First-principles data

At the r2SCAN+rVV10 level, TlInSiF₆ (#156) shows a conventional cell volume of 133.7 Å³, a number of atoms in the cell of 9 and a volume per atom of 14.86 Å³.